First-principles data

We ran r2SCAN meta-GGA on tetragonal ZrSnO<sub>4</sub> in #119 and found that its Zr c-axis RMS displacement at 298 K is 0.061 Å, its root-mean-square displacement of zirconium perpendicular to the c axis at 298 K is 0.063 Å, its Sn c-axis RMS displacement at 298 K is 0.061 Å, its root-mean-square displacement of tin perpendicular to the c axis at 298 K is 0.062 Å, its O c-axis RMS displacement at 298 K is 0.074 Å and its root-mean-square displacement of oxygen perpendicular to the c axis at 298 K is 0.093 Å. When rhombohedral TiNb(PO<sub>4</sub>)<sub>3</sub> in #161 is calculated with r2SCAN meta-GGA, the one-dimensional rms displacement of Ti atoms at 298 K is 0.070 Å, the one-dimensional rms displacement of Nb atoms at 298 K is 0.065 Å, the one-dimensional rms displacement of P atoms at 298 K is 0.074 Å and the one-dimensional rms displacement of O atoms at 298 K is 0.121 Å. When P63mc CdSe(10-10) on P63mc CdS(10-10) is calculated with r2SCAN+rVV10 with HSE06 band edges, the VBO (CdSe − CdS) is 0.62 eV and the CBO (CdSe − CdS) is -0.11 eV. When cubic Ca<sub>6</sub>ZrSe<sub>8</sub> in #225 (under 1 GPa) is calculated with DFT-LDA, the volume is 25 Å³/atom.